SnHfS₂Se₂ (space group P3m1, #156) | rVV10 | unit-cell volume (12 atoms) 299.4 Å³
InSbS₃ (space group Cmc2₁, #36) | HSE06+D3(BJ) | volume of the unit cell 450.7 Å³ | number of formula units Z 4
CuHfTaTe5 (space group C2/m) | r2SCAN+rVV10 | unit cell volume (Z = 20) 4546 Å³
SrMgO₂ (space group R3̄m, #166) | vdW-DF2 | unit cell volume (hexagonal axes, 12 atoms) 166.7 Å³